First-principles data

Q: What does r²SCAN give for the (001) surface of CaPdF4 (I4/mcm) (ending in half a plane of Pd over 2 F, from the bulk band edges)?
A: The CBM depth below vacuum is 5.47 eV.

Q: What does r²SCAN give for a (001)-oriented Ag(AsF6)F surface (Pnma) (top layer 2 F, then F, As (out of AsF2), F, 2 F (out of AsF2) and F, from the bulk band edges) (remark: The electron affinity lies outside the usual range, so it may be wrong)?
A: The CBM depth below vacuum is 9.61 eV.